| formula | space group | theory | result |
|---|---|---|---|
| BaTeSe₃ | P2₁/m, No. 11 | r²SCAN+rVV10 | ρ_calc 5.29 g/cm³ |
| TaPtIn | F-43m, No. 216 | r²SCAN | ρ_calc 13.49 g/cm³; mean nearest-neighbour distance 2.697 angstrom; unit cell dimension a 6.229 angstrom; mean bond length between the In site and its 4 nearest neighbours 2.697 angstrom |